First-principles data

At the PET-OMat-S (machine-learned potential) level, AgTe [No. 62] shows a cell volume V (Z = 16) of 859.2 Å³. At the r²SCAN+D4 level, BiTe$_3$ [No. 63] shows a cell volume V of 503.5 Å³ and a number of formula units Z of 4. According to r²SCAN+D3(BJ), InTe (indium(II) telluride) [No. 42] has a cell volume V of 584.0 Å³ and a number of formula units Z of 8. According to SevenNet-0 (machine-learned potential), ZnSeO$_4$ (zinc selenate) [No. 216] has a cell volume V (24 atoms) of 429.1 Å³. At the GGA-PBEsol level, NbLi [Pm-3m] shows a cell volume V (Z = 1) of 29.55 Å³ and a volume per atom of 14.77 Å³. According to PET-OMat-S (machine-learned potential), PbGaCr$_6$ [No. 200] has a cell volume V (8 atoms) of 106.6 Å³. At the r²SCAN level, GeRu$_2$O$_6$ [No. 60] shows a cell volume V (Z = 4) of 360.7 Å³. According to WC, Cu$_7$Si [No. 225] has a cell volume V (32 atoms) of 370.9 Å³. According to r²SCAN, Pt$_6$PdRh$_2$ [No. 12] has a cell volume V of 272.0 Å³, a number of atoms in the cell of 18 and a volume per atom of 15.11 Å³. At the r²SCAN level, Li$_4$SeS [No. 123] shows a cell volume V of 100.8 Å³ and a number of formula units Z of 1. At the HSE06 level, MgLi$_4$P$_2$ [No. 166] shows a cell volume V (hexagonal axes, Z = 3) of 310.2 Å³. At the SOGGA level, MgHg$_3$SeTe$_3$ [No. 25] shows a cell volume V of 259.6 Å³, a number of atoms in the cell of 8 and a volume per atom of 32.45 Å³.